## Sr4Hf3TiO12 in No. 2
r²SCAN results
bulk modulus B: 170 GPa

## Pd2AlPb3 in No. 42
optPBE-vdW results
D(E) averaged from about 0.2 eV below to about 0.2 eV above EF: 0.415 states/eV per atom

## ScNiPtIn in F-43m
r²SCAN results
density of states at the Fermi energy including spin-orbit interaction: 0.42 per eV per atom

## AlBPSb in No. 6, (001)-plane biaxial strain: -3%, cell clamped out of plane
HSE results
calculated energy band gap: 0.00 eV